Within r2SCAN, Rb2ZnO2 [Ibam] is found to have an electron effective mass of 0.34 m_e.